Simulation summary

| Compound | Symmetry | Method | E_hull [meV/atom] | Crystal binding energy relative to isolated atoms [eV atom⁻¹] | D(E_F) [per eV per atom] | Band-structure Sommerfeld coefficient γ_band [mJ/(mol K²)] | Mass per unit volume [g/cm^3] | Spin-orbit-corrected formation energy per atom [eV atom⁻¹] |
|---|---|---|---|---|---|---|---|---|
| BaOsH9 | P63/mmc | r2SCAN | 143 | 3.04 | 0.10 | 2.8 | 5.07 | -0.201 |